Simulation summary

r2SCAN+rVV10 predicts that Na<sub>8</sub>I<sub>3</sub>Br<sub>4</sub> (#12) has a per-atom electron population of the occupied I(5p) states of 5.7, an occupied I 5p band center relative to the Fermi level of -4.82 eV, a per-atom electron population of the occupied Br(4p) states of 5.7 and an occupied Br 4p band center relative to the Fermi level of -5.17 eV.

WC predicts that Al4AsSb3 (P-4m2) has a harmonic average of the effective mass of holes over crystal directions of 0.172 m0.

r2SCAN+rVV10 predicts that Si5C4Ge (I-4) (remark: doubtful) has a m<sub>e</sub>* of 0.25 m0.

r²SCAN predicts that Zr6RhGa (R-3) has an average Bader charge of Zr of 0.65 e, an average Bader charge of Rh of -2.34 e and an average Bader charge of Ga of -1.57 e.

r²SCAN predicts that LiPaNSe (#166) has a per-atom electron population of the occupied Se(4p) states of 4.9 and a Se 4p-band center vs. VBM (occupied states) of -3.79 eV.

r2SCAN+rVV10 predicts that hole self-trapping in CdIn<sub>4</sub>As<sub>4</sub>S (#160) (remark: no self-trapped carrier was found) has an energy gain of the trapped state over the delocalized state of 0.00 eV.

HSE06 predicts that the (001) surface of BeSnSb<sub>2</sub> (#122) (terminated by a half layer of Sb, with BeSn beneath, from the bulk band edges) has a surface electron affinity (EA) of 4.38 eV.

r2SCAN+rVV10 gives LaY<sub>2</sub>ScBi<sub>4</sub> (#10) an imaginary part of the dielectric constant due to interband transitions at 0.5 eV of 3.8, an imaginary part of the dielectric constant due to interband transitions at 0.75 eV of 2.9, an imaginary part of the dielectric constant due to interband transitions at 1 eV of 16, an imaginary part of the dielectric constant due to interband transitions at 1.25 eV of 16, an imaginary part of the dielectric constant due to interband transitions at 1.5 eV of 15 and an imaginary part of the dielectric constant due to interband transitions at 2 eV of 14.

r²SCAN gives Ba<sub>3</sub>MgTaNbO<sub>9</sub> (#156) (gap: HSE06, wavelength: 589, thickness: 500) a calculated Kane energy at the minimum direct band gap of 0.00 eV.

GGA-PBEsol gives TiAl2 (Cmmm) (+4.5% shear strain between [001] and [010]) a DOS within ~0.2 eV of E<sub>F</sub> of 0.452 states/eV per atom, an energy difference ΔE with respect to the unstrained lattice of 10.23 meV/atom and a shear stress of 4.703 GPa.

r²SCAN predicts that Mn<sub>2</sub>RuZnN (#123) has a ρλ along the worst axis of 16.7 ×10⁻¹⁶ Ω m².

r²SCAN gives ScZrFe<sub>2</sub>Si<sub>2</sub>C (#8) a C46 of 2.7 GPa.